[vdW-DF-cx] InSn₂ (Fmmm): unit-cell volume = 316.8 Å³, number of atoms in the cell = 12, volume per atom = 26.40 Å³
[DFT (PBEsol)] Au₂InO₄ (I4₁/a): unit-cell volume = 343.3 Å³, number of formula units Z = 4, volume per atom = 12.26 Å³
[r2SCAN meta-GGA] La₂FeTiAsN₃ (P4/nmm): unit-cell volume = 256.6 Å³, number of formula units Z = 2, volume per atom = 16.04 Å³
[rVV10] 3R-MoS2 (R3m): unit-cell volume (hexagonal axes, 9 atoms) = 166.1 Å³
[OFR2] InSnSb (P6₃mc): unit-cell volume (6 atoms) = 173.0 Å³
[HSE06+D3] In₂S₃ (Cmc2₁): unit-cell volume (20 atoms) = 483.4 Å³
[r²SCAN+rVV10] GeV₂S₅ (C2/m): unit-cell volume = 720.6 Å³, number of formula units Z = 4
[rMS-RPBEl] BaYAuTe₃ (Cmcm): unit-cell volume = 785.4 Å³, number of formula units Z = 4